DFT results

With HSE12s, we obtain for SrMoIr (P4/nmm) a unit-cell volume of 143.9 Å³ and a number of atoms in the cell of 6.
Calculations on H₁₂CuSnN₂O₆ (P1̄) with r2SCAN+D3(BJ) yield a unit-cell volume (22 atoms) of 164.7 Å³.